First-principles data

Formula & Space group & Theory & Result \\
\hline
hexagonal Sc$_{2}$Ga$_{4}$O$_{9}$ & P6$_{3}$/mcm & r2SCAN & unit-cell volume (Z = 2) 321.6 Å³ \\
orthorhombic MgSi$_{5}$ & Pbcm & r2SCAN & conventional cell volume 1486 Å³; number of formula units Z 12 \\
monoclinic FeRu$_{5}$Sn$_{6}$ & C2/m & BEEF-vdW & unit cell volume (Z = 2) 483.5 Å³ \\
orthorhombic Ag$_{2}$MnF$_{4}$ & Fmmm & PET-OMat-S (machine-learned potential) & conventional cell volume 436.3 Å³; number of formula units Z 4 \\
Cd5S2Se3 & Imm2 & PET-MAD-S 1.6 (machine-learned potential) & unit cell volume 547.5 Å³; number of formula units Z 2; volume per atom 27.37 Å³ \\
rhombohedral ZrCoGe$_{2}$Si$_{2}$ & R3m & PW91 & unit-cell volume (hexagonal axes, 18 atoms) 303.3 Å³ \\
monoclinic GeNb$_{2}$O$_{7}$ & P2/c & r2SCAN & volume of the conventional unit cell 250.4 Å³; number of atoms in the cell 20; volume per atom 12.52 Å³ \\
monoclinic Zn$_{4}$SiGeO$_{8}$ & C2/m & PBEsol & volume of the unit cell 284.6 Å³; number of formula units Z 2; volume per atom 10.16 Å³ \\
MgPdBi2 & P3m1 & r2SCAN+rVV10 & volume of the unit cell 405.9 Å³; number of atoms in the cell 16; volume per atom 25.37 Å³ \\
triclinic ZnAl$_{2}$Se$_{3}$Te & P1 & LDA & conventional cell volume 171.7 Å³; number of atoms in the cell 7 \\
4H-SiC & P6$_{3}$mc & r2SCAN & cell volume 82.64 Å³; number of atoms in the cell 8 \\
Sr4Ga6O9Cl8 & R-3 & r2SCANh & volume of the unit cell (hexagonal axes) 2884 Å³; number of atoms in the cell 162 \\
Nb3Ni3C & Fd-3m & r2SCAN & unit cell volume (112 atoms) 1448 Å³; volume per atom 12.93 Å³ \\
tetragonal Fe$_{2}$STe & P4mm & rev-vdW-DF2 & unit cell volume 74.46 Å³; number of formula units Z 1 \\
brucite MgH$_{2}$O$_{2}$ & P-3m1 & PBEsol+D3 & unit cell volume 37.51 Å³; number of formula units Z 1 \\
monoclinic InAl$_{5}$N$_{6}$ & Cm & PET-MAD-S 1.6 (machine-learned potential) & unit cell volume 269.2 Å³; number of formula units Z 2 \\